SnAu3Mg5 (P6_3/mcm) was studied in r²SCAN, where its reflectance (λ = 450 nm) equals 77 %, its reflectance (λ = 550 nm) equals 81 %, its reflectance (λ = 633 nm) equals 83 % and its reflectance (λ = 650 nm) equals 83 %.